Computed values

Calculations on Cs2Mg(SeO3)2 in R-3m with r2SCAN+rVV10 yield a volume of the conventional unit cell (hexagonal axes, Z = 3) of 565.3 Å³ and a volume per atom of 17.13 Å³.

With DFT (r2SCAN), we obtain for BaPt$_3$O$_6$ in Cmmm a cell volume of 260.1 Å³ and a number of atoms in the cell of 20.

Calculations on Na$_2$In$_2$S$_3$Se in C2 with DFT (r2SCAN) yield a cell volume V of 438.4 Å³, a number of atoms in the cell of 16 and a volume per atom of 27.40 Å³.

With non-SCC DFTB (tight binding), we obtain for SiO$_2$ in Pna2$_1$ a unit cell volume of 167.2 Å³ and a number of atoms in the cell of 12.

With DFT (PBE), we obtain for Mg$_2$SnGeO$_6$ in R3 a cell volume (hexagonal axes) of 326.3 Å³ and a number of formula units Z of 3.

With PBE+D3(BJ), we obtain for ZrCl$_4$ in P2/c (remark: doubtful) a cell volume V of 275.5 Å³ and a number of formula units Z of 2.

Calculations on K$_2$GeH$_6$ in Fm$\bar{3}$m with DFT (r2SCAN) yield a volume of the unit cell of 484.8 Å³, a number of formula units Z of 4 and a volume per atom of 13.47 Å³.

Calculations on Fe$_2$TeO$_6$ in P321 with r2SCAN+rVV10 yield a unit cell volume of 287.0 Å³ and a number of atoms in the cell of 27.